| Crystal | Symmetry | Method | Remark | Result |
|---|---|---|---|---|
| CdNbPt2 | P4/mmm, tetragonal | DFT-r2SCAN | - | cell volume V (4 atoms) 66.51 Å³ |
| germanium disulfide | P4_2/nmc, tetragonal | DFT (LDA) | - | cell volume V (6 atoms) 125.4 Å³ |
| CaCuHfO4 | I4mm, tetragonal | SevenNet-l3i5 (machine-learned potential) | - | cell volume V 164.7 Å³; number of formula units Z 2; volume per atom 11.76 Å³ |
| CaHg2 | P6/mmm, hexagonal | DFT-PBEsol | - | cell volume V (Z = 1) 73.94 Å³ |
| CaAl2SiO6 | C2 | DFT-r2SCAN | - | cell volume V 421.2 Å³; number of atoms in the cell 40 |
| RbTlSe | R3m, rhombohedral | MS0 | - | cell volume V (hexagonal axes, Z = 3) 343.3 Å³ |
| hexagonal close-packed iridium | - | DFT-PBEsol | - | cell volume V (2 atoms) 28.30 Å³ |
| Cd4AsSe2I | Fmm2, orthorhombic | DFT-PBEsol | - | cell volume V 965.0 Å³; number of formula units Z 4; volume per atom 30.16 Å³ |
| Ti5Rh6Ge | P2/m | revTPSS | - | cell volume V (Z = 1) 171.7 Å³; volume per atom 14.31 Å³ |
| OsCoSb4 | P2/m, monoclinic | PET-OMat-S (machine-learned potential) | - | cell volume V (6 atoms) 127.8 Å³ |
| Cu5Al6 | Immm, orthorhombic | PET-OMat-S (machine-learned potential) | - | cell volume V 307.0 Å³; number of atoms in the cell 22 |
| PbSi3CGe3 | Pmm2, orthorhombic | DFT-PBEsol | - | cell volume V 161.6 Å³; number of atoms in the cell 8 |
| Sc2HfAg | P4/mmm | DFT-r2SCAN | - | cell volume V (4 atoms) 86.23 Å³; volume per atom 21.56 Å³ |
| C40 TiSi2 | P6222 | DFT-HSE06 | - | cell volume V (Z = 3) 125.0 Å³; volume per atom 13.88 Å³ |
| lithium chromium oxide | P6_3mc, hexagonal | r²SCAN+U | - | cell volume V (Z = 4) 140.5 Å³; volume per atom 8.780 Å³ |
| HfZrCrMo3 | R3m, rhombohedral | DFT-r2SCAN | - | cell volume V (hexagonal axes) 311.0 Å³; number of formula units Z 3 |
| aluminum monotelluride | Fmm2, orthorhombic | optPBE-vdW | - | cell volume V 529.8 Å³; number of formula units Z 8 |
| Hf2ZrGeO8 | C222, orthorhombic | DFT-PBE | - | cell volume V (24 atoms) 322.5 Å³ |
| Pb2Ge2SeTe3 | Pmmm, orthorhombic | DFT-PBE | - | cell volume V (8 atoms) 244.0 Å³ |
| Cd2Zn4S2TeSe3 | Cm, monoclinic | DFT-PBEsol | - | cell volume V (Z = 2) 574.9 Å³ |
| Ge3Sn | Cm, monoclinic | GFN1-xTB (tight binding) | - | cell volume V 627.0 Å³; number of formula units Z 6 |
| YIr2B2 | Fddd, orthorhombic | DFT-r2SCAN | - | cell volume V (40 atoms) 582.4 Å³ |
| SnGe2O6 | Ima2, orthorhombic | MACE-MPA-0 (machine-learned potential) | - | cell volume V 550.5 Å³; number of formula units Z 4 |
| Ra2Cu3O4Br2 | I4/mmm, tetragonal | DFT-r2SCAN | - | cell volume V (22 atoms) 486.6 Å³ |
| Sc2AgGa | Fm-3m, cubic | DFT-PBEsol | - | cell volume V (16 atoms) 302.5 Å³ |
| Cu2CdSnTeS3 | Cm, monoclinic | DFT-PBEsol | - | cell volume V (Z = 2) 362.4 Å³ |
| HfFe2Ge | Fm-3m, cubic | DFT-PBEsol | - | cell volume V 205.6 Å³; number of formula units Z 4 |
| La3NdTe4Cl4 | I4mm, tetragonal | PET-OMat-S (machine-learned potential) | - | cell volume V 683.6 Å³; number of formula units Z 2 |
| Tl2HgSnSe4 | I-42m | r²SCAN+rVV10 | - | cell volume V (16 atoms) 446.9 Å³ |
| Cr2PdNi3P3 | Amm2 | SevenNet-l3i5 (machine-learned potential) | - | cell volume V (18 atoms) 211.4 Å³ |
| PbTa7O19 | P2, monoclinic | DFT-r2SCAN | - | cell volume V (54 atoms) 679.9 Å³ |
| PdCoSi4 | P4/mmm, tetragonal | SevenNet-l3i5 (machine-learned potential) | doubtful: it relaxed to a cell whose proportions differ from the given one's by over 8% | cell volume V 86.64 Å³; number of atoms in the cell 6 |